First-principles data

## Mg4MnSe2Te3 (Imm2)
HSE06 results
remark: not the ground state
unit cell volume (20 atoms): 608.6 Å³
volume per atom: 30.43 Å³

## RbBaTaSe4 (P21/m)
PBE results
unit-cell volume: 511.0 Å³
number of formula units Z: 2

## CaGa2Se4 (Fddd)
HSE06 results
cell volume V: 5732 Å³
number of formula units Z: 32

## Hf2PdAu (Fm-3m)
TM results
conventional cell volume (16 atoms): 294.1 Å³

## VOF3 (P-421m)
r²SCAN results
conventional cell volume (Z = 4): 263.6 Å³
volume per atom: 13.18 Å³

## ordered BaHf0.5Ti0.5O3 (Fm-3m)
r²SCAN results
cell volume (40 atoms): 544.0 Å³

## C12H8AgF3N2O4S (P-1)
r2SCAN+rVV10 results
volume of the unit cell: 674.6 Å³
number of atoms in the cell: 62
volume per atom: 10.88 Å³

## TiTaFeCo (F-43m)
r²SCAN results
unit cell volume (16 atoms): 221.2 Å³

## PbVF6 (R-3)
PBEsol results
unit cell volume (hexagonal axes): 393.7 Å³
number of atoms in the cell: 24

## Mg2NiBr6 (C2/m)
HSE06+D3 results
cell volume: 476.0 Å³
number of formula units Z: 2

## garnet-type Ca3Zn3Te2O12
r²SCAN results
cell volume: 1989 Å³
number of formula units Z: 8

## B2 CoAl (Pm-3m)
PBEsol results
unit cell volume: 22.49 Å³
number of formula units Z: 1
volume per atom: 11.25 Å³

## Sn2BiSbSe5 (Cm)
r²SCAN results
cell volume V: 527.6 Å³
number of formula units Z: 2

## ordered Cs0.5Rb0.5BaHfTaO6 (Amm2)
r²SCAN results
volume of the conventional unit cell: 611.6 Å³
number of atoms in the cell: 40

## LaPtAlGe (Cmcm)
r²SCAN results
cell volume V (16 atoms): 337.6 Å³

## Ag2MgGeSe4 (I-4)
r2SCAN+rVV10 results
volume of the unit cell: 406.9 Å³
number of atoms in the cell: 16